Calculations on a neutral vacant Si site (Va_Si) (site 1 of 3) in trigonal silicon carbide (space group P3m1) (24 atoms per supercell) with PBE (remark: doubtful) yield a calculated width of the largest electronic gap close to E_F of 0.312 eV. Experiment gives undoped SiC (2H, P63mc) a band gap of 3.33 eV (indirect, exciton gap).